r²SCAN gives La2C2N4ClF (Pm, No. 6) (remark: doubtful: the cell and its end members may not have kept one structure) an enthalpy of mixing ΔH_mix from the P21/m end members LaCN2F and LaCN2Cl of 44.19 meV/atom.